compound; symmetry; functional; remark; result
Ba3Lu4O9 (barium lutetium oxide); No. 146; r²SCAN+rVV10; -; "hydrostatic piezoelectric coefficient 2.0 pC/N; least principal strain coefficient in a field along the polar axis 0.2 pC/N; largest piezoelectric shear coefficient 4.6 pC/N; largest coupling of a shear thickness vibration 0.7 %"
BaAg2Al3 intermetallic; No. 191; r²SCAN; -; "permittivity at 633 nm (ε1) -9.6; permittivity at 633 nm (ε2) 21"
magnesium telluride; No. 59; r²SCAN+rVV10; without LO-TO splitting; top optical phonon 294 cm-1
strontium sulfide (100) with an erbium antimonide (100) overlayer, fit 2; -; r²SCAN+rVV10 with HSE06 band edges; "this method failed a lab check: a barrier's change between two metals on one substrate; 4f levels left out"; "electron barrier 1.62 eV; hole barrier 1.79 eV"